We ran PBEsol+DMFT on HfTiVSe$_6$ (Cm) (uniaxial strain ∥ [010]: +3%) and found that its largest lasting magnetic moment of any d shell in the paramagnetic regime is 1.309 Bohr magnetons, its highest instantaneous on-site magnetic moment of the d electrons is 2.081 Bohr magnetons and its mass enhancement factor is 2.066.

When FeCoSe3 (Cmc21) is calculated with PBEsol+DMFT, the largest lasting magnetic moment of any d shell in the paramagnetic regime is 0.312 Bohr magnetons, the highest instantaneous on-site magnetic moment of the d electrons is 1.592 Bohr magnetons and the mass enhancement factor is 1.522.

When AuPd$_2$Sn (P3m1) (cell parameters taken from AuAg$_2$Sn) is calculated with PBEsol+DMFT, the largest lasting magnetic moment of any d shell in the paramagnetic regime is 0.033 Bohr magnetons, the highest instantaneous on-site magnetic moment of the d electrons is 0.638 Bohr magnetons and the mass enhancement factor is 1.046.

When Sr$_2$FeTaO$_6$ (P4/mmm) (+3% equibiaxial strain in (001), other strain components zero) is calculated with PBEsol+DMFT, the largest lasting magnetic moment of any d shell in the paramagnetic regime is 4.669 Bohr magnetons and the highest instantaneous on-site magnetic moment of the d electrons is 4.701 Bohr magnetons.

When CoPt$_2$Pd$_5$ (I4/mmm) is calculated with PBEsol+DMFT, the largest lasting magnetic moment of any d shell in the paramagnetic regime is 1.915 Bohr magnetons and the highest instantaneous on-site magnetic moment of the d electrons is 2.010 Bohr magnetons.

We ran PBEsol+DMFT on Nb$_2$Ru (P-3m1) and found that its largest lasting magnetic moment of any d shell in the paramagnetic regime is 0.050 Bohr magnetons, its highest instantaneous on-site magnetic moment of the d electrons is 1.724 Bohr magnetons and its mass enhancement factor is 1.115.

We ran PBEsol+DMFT on HfFe$_3$PtNi (Pmm2) (under 2.5 GPa pressure) and found that its largest lasting magnetic moment of any d shell in the paramagnetic regime is 2.151 Bohr magnetons and its highest instantaneous on-site magnetic moment of the d electrons is 2.543 Bohr magnetons.